Simulation summary

| Crystal | Symmetry | Method | Remark | Result |
|---|---|---|---|---|
| AcNa$_3$Pm$_2$Se$_6$ | C2/m, no. 12 | r2SCAN+rVV10 shifted to the HSE06 gap | 4f levels left out | direct absorption edge (α = 1 μm⁻¹) 3.36 eV; theoretical absorption onset energy minus bandgap 0.65 eV; direct absorption edge (α = 10 μm⁻¹) 3.45 eV; direct absorption coefficient at 589 nm 0.00 per μm; photovoltaic efficiency limit of a 0.5 μm film from direct optical transitions 1.8 % |
| trigonal Mg$_3$Nb$_6$O$_{11}$(01-12)/cubic CsAu(110) interface | - | r2SCAN+rVV10 | - | work of separation per unit area 1.02 J m-2; minimum distance across the interface d$_{min}$ 2.74 Å; potential step due to the interface dipole 0.95 eV |